RuCu2Ti in F-43m by PET-OMat-S (machine-learned potential) → lowest optical phonon frequency at Γ (imaginary shown as negative) 149.2 1/cm
trigonal RbCoO6I in P312 by DFT (r2SCAN) → a 4.973 angstrom, length of lattice vector c 6.441 angstrom
Mg2TiCo5B2 in P4/mbm by DFT (r2SCAN) → unsigned quadrupole coupling constant (QCC) of Ti 12.0 MHz, highest NQR transition frequency for Ti 2.57 MHz, boron electric field gradient (V_zz) 0.20 ×10²¹ V/m², EFG asymmetry parameter η at the B site 0.98, unsigned quadrupole coupling constant (QCC) of B 0.196 MHz, highest NQR transition frequency for B 0.112 MHz
triclinic Ba6Mg11F34 in P-1 by DFT (r2SCAN) → vibrational free energy at 50 K 51 meV per atom, vibrational free energy at 100 K 49 meV per atom, vibrational free energy at 200 K 38 meV per atom, vibrational free energy at 298 K 17 meV per atom, vibrational free energy at 600 K -84 meV per atom, vibrational free energy at 1000 K -276 meV per atom
F-43m InAs(110)/F-43m ZnTe(110) heterojunction by r2SCAN+rVV10 with HSE06 band edges (remark: this method missed its lab check) → band offset CBM(InAs) − CBM(ZnTe) -1.59 eV
P4mm BaTiO3(100)/Fm-3m PbS(110) heterojunction by r2SCAN+rVV10 with HSE06 band edges → band offset VBM(BaTiO3) − VBM(PbS) -2.55 eV
ScAg contact on Si(110) by DFT (r2SCAN) → energy per unit interface area 0.12 J m⁻²
orthorhombic Bi2OSe2 in Cmc2_1 by HSE06 + SOC → thermopower of the undoped material at 600 K assuming DOS-proportional scattering -630 uV/K, thermopower of the undoped material at 900 K assuming DOS-proportional scattering -433 uV/K